Simulation summary

* ordered BiSbSe0.5Te2.5 (P1): SevenNet-l3i5+D3(BJ) (machine-learned potential) unit-cell volume (10 atoms) 316.3 Å³
* GeO12Si2Sn3 (P2): PET-OMAD-S (machine-learned potential) unit-cell volume (18 atoms) 253.1 Å³, volume per atom 14.06 Å³
* MnPt2Ta (I4/mmm): BEEF-vdW unit-cell volume (Z = 2) 123.7 Å³
* antiperovskite CInTi3: PBEsol unit-cell volume (Z = 1) 74.08 Å³, volume per atom 14.82 Å³
* CoPb2 (I4/mcm): vdW-DF3-opt1 unit-cell volume (12 atoms) 246.1 Å³, volume per atom 20.51 Å³
* PdAu2In3 (Cmmm): PET-OMAD-S (machine-learned potential) (remark: doubtful: it relaxed to a cell whose proportions differ from the given one's by over 8%) unit-cell volume (Z = 4) 491.3 Å³, volume per atom 20.47 Å³
* O4Pd2Y (I4_1/a): r2SCAN unit-cell volume 330.7 Å³, number of atoms in the cell 28
* CoN2Ti4Zn (Amm2): SevenNet-l3i5 (machine-learned potential) unit-cell volume (Z = 2) 193.0 Å³
* tetragonal pentavanadium trisilicide: r²SCAN0 unit-cell volume 400.0 Å³, number of formula units Z 4, volume per atom 12.50 Å³
* CdN2Ti (Pna2_1): r2SCAN unit-cell volume 222.7 Å³, number of formula units Z 4
* ordered W0.5Mo0.5 (Imma): PET-OMat-S (machine-learned potential) unit-cell volume 127.8 Å³, number of atoms in the cell 8
* ordered Mg0.25Zn0.75S0.75Se0.25 (R3m): PBEsol unit-cell volume (hexagonal axes, 24 atoms) 499.6 Å³